First-principles data

We ran r2SCAN+U on orthorhombic AmPuO<sub>3</sub> (space group Pnma, orthorhombic) and found that its energy above the ground-state hull is 84 meV/atom, its electronic DOS g(E<sub>F</sub>) is 0.34 per eV per atom, its γ<sub>bare</sub> is 4.00 mJ/(mol K²), its ρ<sub>calc</sub> is 11.4 g cm⁻³ and its Fermi-level DOS including spin-orbit effects is 0.81 per eV per atom. We ran r2SCAN on cubic FeMnNb<sub>2</sub> (space group Fm-3m, cubic) and found that its energy above the ground-state hull is 102 meV/atom, its E<sub>coh</sub> per atom is 5.13 eV per atom, its electronic DOS g(E<sub>F</sub>) is 0.65 per eV per atom, its γ<sub>bare</sub> is 6.12 mJ/(mol K²) and its ρ<sub>calc</sub> is 8.57 g cm⁻³. We ran r2SCAN on CrRhIr2 (space group Ama2) and found that its energy above the ground-state hull is 34 meV/atom, its E<sub>coh</sub> per atom is 5.98 eV per atom, its electronic DOS g(E<sub>F</sub>) is 0.85 per eV per atom, its γ<sub>bare</sub> is 8.00 mJ/(mol K²), its ρ<sub>calc</sub> is 16.42 g cm⁻³ and its DFT+SOC formation energy is -0.188 eV per atom. We ran r2SCAN+rVV10 on monoclinic WV<sub>2</sub>S<sub>6</sub> (space group C2/m, monoclinic) and found that its energy above the ground-state hull is 117 meV/atom, its E<sub>coh</sub> per atom is 4.98 eV per atom, its electronic DOS g(E<sub>F</sub>) is 0.23 per eV per atom, its γ<sub>bare</sub> is 4.95 mJ/(mol K²), its ρ<sub>calc</sub> is 4.90 g cm⁻³ and its DFT+SOC formation energy is -0.891 eV per atom. We ran r2SCAN+U on hexagonal Np<sub>3</sub>K<sub>5</sub>O<sub>12</sub> (space group P-62m, hexagonal) and found that its energy above the ground-state hull is 52 meV/atom, its electronic DOS g(E<sub>F</sub>) is 0.71 per eV per atom, its γ<sub>bare</sub> is 33.6 mJ/(mol K²), its ρ<sub>calc</sub> is 5.31 g cm⁻³ and its Fermi-level DOS including spin-orbit effects is 0.71 per eV per atom. We ran r2SCAN on orthorhombic BiIn<sub>5</sub>Ca<sub>6</sub> (space group Cmmm, orthorhombic) and found that its energy above the ground-state hull is 61 meV/atom, its E<sub>coh</sub> per atom is 2.86 eV per atom, its electronic DOS g(E<sub>F</sub>) is 0.34 per eV per atom, its γ<sub>bare</sub> is 9.7 mJ/(mol K²), its ρ<sub>calc</sub> is 4.92 g cm⁻³ and its DFT+SOC formation energy is -0.628 eV per atom. When VPd6Sb (space group P4/mmm) is calculated with r2SCAN, the energy above the ground-state hull is 27 meV/atom, the E<sub>coh</sub> per atom is 4.30 eV per atom, the electronic DOS g(E<sub>F</sub>) is 0.57 per eV per atom, the γ<sub>bare</sub> is 10.72 mJ/(mol K²), the ρ<sub>calc</sub> is 10.92 g cm⁻³ and the DFT+SOC formation energy is -0.321 eV per atom. We ran r2SCAN on tetragonal Ni<sub>9</sub>CoHf<sub>2</sub> (space group P4/mmm, tetragonal) and found that its energy above the ground-state hull is 58 meV/atom, its E<sub>coh</sub> per atom is 5.22 eV per atom, its electronic DOS g(E<sub>F</sub>) is 0.75 per eV per atom, its γ<sub>bare</sub> is 21.2 mJ/(mol K²), its ρ<sub>calc</sub> is 10.9 g cm⁻³ and its DFT+SOC formation energy is -0.285 eV per atom. When monoclinic PuCu<sub>2</sub>Cs<sub>2</sub>O<sub>6</sub> (space group C2/m, monoclinic) is calculated with r2SCAN+U, the energy above the ground-state hull is 135 meV/atom, the electronic DOS g(E<sub>F</sub>) is 0.04 per eV per atom, the γ<sub>bare</sub> is 1.1 mJ/(mol K²), the ρ<sub>calc</sub> is 6.18 g cm⁻³ and the DFT+SOC formation energy is -1.831 eV per atom. We ran r2SCAN on monoclinic AuPdSb<sub>4</sub> (space group P2<sub>1</sub>/c, monoclinic) and found that its energy above the ground-state hull is 0.0 meV/atom, its E<sub>coh</sub> per atom is 3.16 eV per atom, its electronic DOS g(E<sub>F</sub>) is 0.45 per eV per atom, its γ<sub>bare</sub> is 6.36 mJ/(mol K²), its ρ<sub>calc</sub> is 9.03 g cm⁻³ and its DFT+SOC formation energy is -0.213 eV per atom. We ran r2SCAN on orthorhombic Sr<sub>2</sub>Ge<sub>3</sub> (space group Cmcm, orthorhombic) and found that its energy above the ground-state hull is 58 meV/atom, its E<sub>coh</sub> per atom is 3.62 eV per atom, its electronic DOS g(E<sub>F</sub>) is 0.43 per eV per atom, its γ<sub>bare</sub> is 5.05 mJ/(mol K²) and its ρ<sub>calc</sub> is 4.80 g cm⁻³. We ran r2SCAN on Mg2Ir2Sn (space group Immm) and found that its energy above the ground-state hull is 65 meV/atom, its E<sub>coh</sub> per atom is 4.56 eV per atom, its electronic DOS g(E<sub>F</sub>) is 0.42 per eV per atom, its γ<sub>bare</sub> is 4.95 mJ/(mol K²), its ρ<sub>calc</sub> is 10.09 g cm⁻³ and its DFT+SOC formation energy is -0.356 eV per atom. When monoclinic NiSrSb (space group C2/m, monoclinic) is calculated with r2SCAN+rVV10, the energy above the ground-state hull is 81 meV/atom, the E<sub>coh</sub> per atom is 3.92 eV per atom, the electronic DOS g(E<sub>F</sub>) is 0.66 per eV per atom, the γ<sub>bare</sub> is 4.65 mJ/(mol K²), the ρ<sub>calc</sub> is 5.92 g cm⁻³ and the DFT+SOC formation energy is -0.707 eV per atom. When tetragonal Ga<sub>3</sub>Zn<sub>4</sub>PtSr<sub>2</sub> (space group P-4m2, tetragonal) is calculated with r2SCAN, the energy above the ground-state hull is 65 meV/atom, the E<sub>coh</sub> per atom is 2.83 eV per atom, the electronic DOS g(E<sub>F</sub>) is 0.35 per eV per atom, the γ<sub>bare</sub> is 8.3 mJ/(mol K²), the ρ<sub>calc</sub> is 7.00 g cm⁻³ and the DFT+SOC formation energy is -0.458 eV per atom. We ran r2SCAN+U on cubic Fe<sub>2</sub>La<sub>2</sub>O<sub>7</sub> (space group Fd-3m, cubic) and found that its energy above the ground-state hull is 135 meV/atom, its electronic DOS g(E<sub>F</sub>) is 0.18 per eV per atom, its γ<sub>bare</sub> is 4.6 mJ/(mol K²) and its ρ<sub>calc</sub> is 5.94 g cm⁻³. We ran r2SCAN on HfTaIr6 (space group P4/mmm) and found that its energy above the ground-state hull is 0.0 meV/atom, its E<sub>coh</sub> per atom is 7.95 eV per atom, its electronic DOS g(E<sub>F</sub>) is 0.44 per eV per atom, its γ<sub>bare</sub> is 8.32 mJ/(mol K²), its ρ<sub>calc</sub> is 20.86 g cm⁻³ and its DFT+SOC formation energy is -0.809 eV per atom. We ran r2SCAN on monoclinic Cu<sub>3</sub>YCs<sub>2</sub>F<sub>12</sub> (space group C2/m, monoclinic) and found that its energy above the ground-state hull is 34 meV/atom, its E<sub>coh</sub> per atom is 4.23 eV per atom, its electronic DOS g(E<sub>F</sub>) is 0.03 per eV per atom, its γ<sub>bare</sub> is 1.1 mJ/(mol K²) and its ρ<sub>calc</sub> is 4.42 g cm⁻³. When cubic Ir<sub>7</sub>Hf<sub>4</sub>Ge<sub>6</sub> (space group Im-3m, cubic) is calculated with r2SCAN, the energy above the ground-state hull is 0.0 meV/atom, the E<sub>coh</sub> per atom is 6.59 eV per atom, the electronic DOS g(E<sub>F</sub>) is 0.19 per eV per atom, the γ<sub>bare</sub> is 7.7 mJ/(mol K²), the ρ<sub>calc</sub> is 15.28 g cm⁻³ and the DFT+SOC formation energy is -0.767 eV per atom. We ran r2SCAN on tetragonal Zn<sub>9</sub>Ni<sub>2</sub>La (space group I4<sub>1</sub>/amd, tetragonal) and found that its energy above the ground-state hull is 0.0 meV/atom, its E<sub>coh</sub> per atom is 2.52 eV per atom, its electronic DOS g(E<sub>F</sub>) is 0.58 per eV per atom, its γ<sub>bare</sub> is 16.4 mJ/(mol K²) and its ρ<sub>calc</sub> is 7.79 g cm⁻³. We ran r2SCAN on tetragonal Ga<sub>3</sub>Cu<sub>4</sub>Ca<sub>2</sub>Si (space group P-4m2, tetragonal) and found that its energy above the ground-state hull is 50 meV/atom, its E<sub>coh</sub> per atom is 3.62 eV per atom, its electronic DOS g(E<sub>F</sub>) is 0.39 per eV per atom, its γ<sub>bare</sub> is 9.2 mJ/(mol K²) and its ρ<sub>calc</sub> is 5.57 g cm⁻³. We ran r2SCAN on rhombohedral Sn<sub>3</sub>Rh<sub>4</sub>Y (space group R-3m, rhombohedral) and found that its energy above the ground-state hull is 73 meV/atom, its E<sub>coh</sub> per atom is 5.05 eV per atom, its electronic DOS g(E<sub>F</sub>) is 0.43 per eV per atom, its γ<sub>bare</sub> is 8.00 mJ/(mol K²), its ρ<sub>calc</sub> is 9.94 g cm⁻³ and its DFT+SOC formation energy is -0.587 eV per atom. We ran r2SCAN on TbAgAs2 (space group Pnma) and found that its energy above the ground-state hull is 29 meV/atom, its electronic DOS g(E<sub>F</sub>) is 0.12 per eV per atom, its γ<sub>bare</sub> is 1.08 mJ/(mol K²) and its ρ<sub>calc</sub> is 8.37 g cm⁻³. When Sc3MgIn2 (space group C2/m) is calculated with r2SCAN, the energy above the ground-state hull is 25 meV/atom, the E<sub>coh</sub> per atom is 3.52 eV per atom, the electronic DOS g(E<sub>F</sub>) is 0.69 per eV per atom, the γ<sub>bare</sub> is 9.78 mJ/(mol K²) and the ρ<sub>calc</sub> is 4.81 g cm⁻³. We ran r2SCAN+rVV10 on monoclinic MoVTe<sub>4</sub> (space group Cm, monoclinic) and found that its energy above the ground-state hull is 93 meV/atom, its E<sub>coh</sub> per atom is 3.83 eV per atom, its electronic DOS g(E<sub>F</sub>) is 0.31 per eV per atom, its γ<sub>bare</sub> is 4.44 mJ/(mol K²), its ρ<sub>calc</sub> is 7.30 g cm⁻³ and its DFT+SOC formation energy is -0.329 eV per atom. When FeNi5 (space group Cmmm) is calculated with r2SCAN, the energy above the ground-state hull is 3 meV/atom, the E<sub>coh</sub> per atom is 4.74 eV per atom, the electronic DOS g(E<sub>F</sub>) is 0.61 per eV per atom, the γ<sub>bare</sub> is 8.70 mJ/(mol K²) and the ρ<sub>calc</sub> is 9.01 g cm⁻³. When tetragonal SnIr<sub>5</sub>Sc<sub>2</sub>Si<sub>2</sub> (space group P4/mbm, tetragonal) is calculated with r2SCAN, the energy above the ground-state hull is 23 meV/atom, the E<sub>coh</sub> per atom is 6.52 eV per atom, the electronic DOS g(E<sub>F</sub>) is 0.26 per eV per atom, the γ<sub>bare</sub> is 6.1 mJ/(mol K²), the ρ<sub>calc</sub> is 12.94 g cm⁻³ and the DFT+SOC formation energy is -0.869 eV per atom. When PtAg6Au5 (space group Immm) is calculated with r2SCAN, the energy above the ground-state hull is 5 meV/atom, the E<sub>coh</sub> per atom is 3.41 eV per atom, the electronic DOS g(E<sub>F</sub>) is 0.23 per eV per atom, the γ<sub>bare</sub> is 6.5 mJ/(mol K²), the ρ<sub>calc</sub> is 14.78 g cm⁻³ and the DFT+SOC formation energy is -0.070 eV per atom. When hexagonal Al<sub>3</sub>PtCa<sub>3</sub>Ge<sub>2</sub> (space group P-62m, hexagonal) is calculated with r2SCAN, the energy above the ground-state hull is 6 meV/atom, the E<sub>coh</sub> per atom is 4.19 eV per atom, the electronic DOS g(E<sub>F</sub>) is 0.31 per eV per atom, the γ<sub>bare</sub> is 6.66 mJ/(mol K²), the ρ<sub>calc</sub> is 4.94 g cm⁻³ and the DFT+SOC formation energy is -0.802 eV per atom. When hexagonal Al<sub>6</sub>Cu<sub>3</sub>Sr<sub>2</sub> (space group P-62m, hexagonal) is calculated with r2SCAN, the energy above the ground-state hull is 94 meV/atom, the E<sub>coh</sub> per atom is 3.59 eV per atom, the electronic DOS g(E<sub>F</sub>) is 0.34 per eV per atom, the γ<sub>bare</sub> is 8.8 mJ/(mol K²) and the ρ<sub>calc</sub> is 4.01 g cm⁻³. We ran r2SCAN on hexagonal Bi<sub>2</sub>GaZr<sub>3</sub>Hf<sub>3</sub> (space group P-62m, hexagonal) and found that its energy above the ground-state hull is 0.0 meV/atom, its E<sub>coh</sub> per atom is 5.32 eV per atom, its electronic DOS g(E<sub>F</sub>) is 0.32 per eV per atom, its γ<sub>bare</sub> is 6.75 mJ/(mol K²), its ρ<sub>calc</sub> is 10.7 g cm⁻³ and its DFT+SOC formation energy is -0.460 eV per atom. We ran r2SCAN+rVV10 on CdBi2 (space group C2/m) and found that its energy above the ground-state hull is 91 meV/atom, its E<sub>coh</sub> per atom is 2.05 eV per atom, its electronic DOS g(E<sub>F</sub>) is 0.49 per eV per atom, its γ<sub>bare</sub> is 3.45 mJ/(mol K²), its ρ<sub>calc</sub> is 9.86 g cm⁻³ and its DFT+SOC formation energy is 0.092 eV per atom. When monoclinic Au<sub>6</sub>Zr<sub>2</sub>Sc (space group C2/m, monoclinic) is calculated with r2SCAN, the energy above the ground-state hull is 47 meV/atom, the E<sub>coh</sub> per atom is 4.67 eV per atom, the electronic DOS g(E<sub>F</sub>) is 0.36 per eV per atom, the γ<sub>bare</sub> is 7.65 mJ/(mol K²), the ρ<sub>calc</sub> is 13.83 g cm⁻³ and the DFT+SOC formation energy is -0.705 eV per atom.